- N2 Nb1 Ti4 (R-3m): r²SCAN Vzz at the Nb nucleus -2.12 ×10²¹ V/m², niobium electric field gradient (EFG) asymmetry parameter 0.00, size of the Nb NMR quadrupolar coupling CQ 16.4 MHz, Nb NQR frequency ν_NQR (highest line) 2.74 MHz, Vzz at the N nucleus 0.18 ×10²¹ V/m², nitrogen electric field gradient (EFG) asymmetry parameter 0.00
- Rb3Eu(PO4)2 (P-3m1): r²SCAN Vzz at the P nucleus -2.54 ×10²¹ V/m², phosphorus electric field gradient (EFG) asymmetry parameter 0.00
- Y2CoNiSi4 (Amm2): r²SCAN Vzz at the Co nucleus 1.51 ×10²¹ V/m², cobalt electric field gradient (EFG) asymmetry parameter 0.84, size of the Co NMR quadrupolar coupling CQ 15.3 MHz, Co NQR frequency ν_NQR (highest line) 3.04 MHz, Vzz at the Ni nucleus -0.58 ×10²¹ V/m², nickel electric field gradient (EFG) asymmetry parameter 0.16
- Ag4 Au3 Sn2 (C2/m): r²SCAN Vzz at the Sn nucleus 1.05 ×10²¹ V/m²
- B2 Cr2 Fe1 (Immm): r²SCAN Vzz at the Cr nucleus 0.20 ×10²¹ V/m², chromium electric field gradient (EFG) asymmetry parameter 0.35, size of the Cr NMR quadrupolar coupling CQ 0.716 MHz, Cr NQR frequency ν_NQR (highest line) 0.365 MHz, Vzz at the Fe nucleus -0.78 ×10²¹ V/m², iron electric field gradient (EFG) asymmetry parameter 0.29
- Br1 Fr1 I2 Pb1 (P4/mmm): r2SCAN+rVV10 Vzz at the Fr nucleus -0.73 ×10²¹ V/m², francium electric field gradient (EFG) asymmetry parameter 0.00, Vzz at the Pb nucleus 1.69 ×10²¹ V/m², lead electric field gradient (EFG) asymmetry parameter 0.00, Vzz at the I nucleus 30.7 ×10²¹ V/m², iodine electric field gradient (EFG) asymmetry parameter 0.06
- Li3CuF7 (Cm): r²SCAN Vzz at the Cu nucleus -9.19 ×10²¹ V/m², copper electric field gradient (EFG) asymmetry parameter 0.02, size of the Cu NMR quadrupolar coupling CQ 48.9 MHz, Cu NQR frequency ν_NQR (highest line) 24.4 MHz
- La3 S1 Se2 (P-3m1): r2SCAN+rVV10 Vzz at the Se nucleus 0.25 ×10²¹ V/m², selenium electric field gradient (EFG) asymmetry parameter 0.00, Vzz at the S nucleus -0.26 ×10²¹ V/m², sulfur electric field gradient (EFG) asymmetry parameter 0.00, size of the S NMR quadrupolar coupling CQ 0.441 MHz, S NQR frequency ν_NQR (highest line) 0.221 MHz
- Ca2Al2SnSi6O18(OH)2·2H2O (P21/c): r²SCAN Vzz at the Ca nucleus -2.03 ×10²¹ V/m², calcium electric field gradient (EFG) asymmetry parameter 0.40, size of the Ca NMR quadrupolar coupling CQ 2.00 MHz, Ca NQR frequency ν_NQR (highest line) 0.422 MHz, Vzz at the Al nucleus -0.91 ×10²¹ V/m², aluminum electric field gradient (EFG) asymmetry parameter 0.60
- La2CoRhGe4 (Amm2): r²SCAN Vzz at the Co nucleus -1.44 ×10²¹ V/m², cobalt electric field gradient (EFG) asymmetry parameter 0.62, size of the Co NMR quadrupolar coupling CQ 14.6 MHz, Co NQR frequency ν_NQR (highest line) 3.00 MHz, Vzz at the Rh nucleus -3.73 ×10²¹ V/m², rhodium electric field gradient (EFG) asymmetry parameter 0.22
- Cu3ZnNi4O12 (Im-3): r2SCAN+U Vzz at the Cu nucleus -11.8 ×10²¹ V/m², copper electric field gradient (EFG) asymmetry parameter 0.24, size of the Cu NMR quadrupolar coupling CQ 62.7 MHz, Cu NQR frequency ν_NQR (highest line) 31.6 MHz, Vzz at the Zn nucleus 0.00 ×10²¹ V/m², Vzz at the Ni nucleus -1.70 ×10²¹ V/m²
- Cu1 Pd1 Sc1 Y1 (Amm2): r²SCAN Vzz at the Pd nucleus -10.3 ×10²¹ V/m², palladium electric field gradient (EFG) asymmetry parameter 0.48, size of the Pd NMR quadrupolar coupling CQ 164 MHz, Pd NQR frequency ν_NQR (highest line) 47.3 MHz, Vzz at the Cu nucleus 3.75 ×10²¹ V/m², copper electric field gradient (EFG) asymmetry parameter 0.54
- Au1 Fr5 O2 Te1 (P4/mmm): r2SCAN+rVV10 Vzz at the O nucleus 11.0 ×10²¹ V/m², oxygen electric field gradient (EFG) asymmetry parameter 0.00, size of the O NMR quadrupolar coupling CQ 6.80 MHz, O NQR frequency ν_NQR (highest line) 2.04 MHz, Vzz at the Te nucleus 0.53 ×10²¹ V/m², tellurium electric field gradient (EFG) asymmetry parameter 0.00
- Sc2Nb2C3 (C2/m): r²SCAN Vzz at the Sc nucleus 2.14 ×10²¹ V/m², scandium electric field gradient (EFG) asymmetry parameter 0.15, size of the Sc NMR quadrupolar coupling CQ 11.4 MHz, Sc NQR frequency ν_NQR (highest line) 2.43 MHz, Vzz at the Nb nucleus -13.6 ×10²¹ V/m², niobium electric field gradient (EFG) asymmetry parameter 0.53
- ZrVAs (I4/mmm): r²SCAN Vzz at the Zr nucleus -5.55 ×10²¹ V/m², zirconium electric field gradient (EFG) asymmetry parameter 0.00, size of the Zr NMR quadrupolar coupling CQ 23.6 MHz, Zr NQR frequency ν_NQR (highest line) 7.08 MHz, Vzz at the V nucleus -2.57 ×10²¹ V/m², vanadium electric field gradient (EFG) asymmetry parameter 0.32
- zinc cadmium thiocyanate (CdZn(SCN)4) (I-4): r²SCAN Vzz at the Cd nucleus 4.00 ×10²¹ V/m², cadmium electric field gradient (EFG) asymmetry parameter 0.00, Vzz at the Zn nucleus 1.09 ×10²¹ V/m², zinc electric field gradient (EFG) asymmetry parameter 0.00, size of the Zn NMR quadrupolar coupling CQ 3.23 MHz, Zn NQR frequency ν_NQR (highest line) 0.968 MHz
- Ca6 Ga2 Rh1 (P-62m): r²SCAN Vzz at the Rh nucleus 4.18 ×10²¹ V/m², rhodium electric field gradient (EFG) asymmetry parameter 0.00, Vzz at the Ga nucleus 9.15 ×10²¹ V/m², gallium electric field gradient (EFG) asymmetry parameter 0.00, size of the Ga NMR quadrupolar coupling CQ 37.8 MHz, Ga NQR frequency ν_NQR (highest line) 18.9 MHz
- La3Au9Ga2 (Immm): r²SCAN Vzz at the Ga nucleus -4.84 ×10²¹ V/m², gallium electric field gradient (EFG) asymmetry parameter 0.27, size of the Ga NMR quadrupolar coupling CQ 20.0 MHz, Ga NQR frequency ν_NQR (highest line) 10.1 MHz
- Th3P4-type Gd3S4: r²SCAN Vzz at the Gd nucleus 10.5 ×10²¹ V/m², gadolinium electric field gradient (EFG) asymmetry parameter 0.09, size of the Gd NMR quadrupolar coupling CQ 322 MHz, Gd NQR frequency ν_NQR (highest line) 161 MHz, Vzz at the S nucleus 1.59 ×10²¹ V/m², sulfur electric field gradient (EFG) asymmetry parameter 0.02
- Al1 Rh2 Zr1 (P4/mmm): r²SCAN Vzz at the Rh nucleus -1.74 ×10²¹ V/m², rhodium electric field gradient (EFG) asymmetry parameter 0.00, Vzz at the Zr nucleus -3.64 ×10²¹ V/m², zirconium electric field gradient (EFG) asymmetry parameter 0.00, size of the Zr NMR quadrupolar coupling CQ 15.5 MHz, Zr NQR frequency ν_NQR (highest line) 4.65 MHz
- F11 Pd2 Y1 (I4/mcm): r²SCAN Vzz at the Y nucleus 4.45 ×10²¹ V/m², yttrium electric field gradient (EFG) asymmetry parameter 0.00
- Ge7 H8 N2 O15 (C2/c): r²SCAN Vzz at the N nucleus -0.80 ×10²¹ V/m², nitrogen electric field gradient (EFG) asymmetry parameter 0.28, size of the N NMR quadrupolar coupling CQ 0.398 MHz, N NQR frequency ν_NQR (highest line) 0.326 MHz
- Ge2 P1 Sc6 Se3 (C2/m): r²SCAN Vzz at the Ge nucleus -0.48 ×10²¹ V/m², germanium electric field gradient (EFG) asymmetry parameter 0.12, size of the Ge NMR quadrupolar coupling CQ 2.29 MHz, Ge NQR frequency ν_NQR (highest line) 0.381 MHz, Vzz at the P nucleus -0.37 ×10²¹ V/m², phosphorus electric field gradient (EFG) asymmetry parameter 0.26
- Ru1 Ta6 W3 (P21/m): r²SCAN Vzz at the Ru nucleus -1.18 ×10²¹ V/m², ruthenium electric field gradient (EFG) asymmetry parameter 0.59, size of the Ru NMR quadrupolar coupling CQ 13.1 MHz, Ru NQR frequency ν_NQR (highest line) 3.72 MHz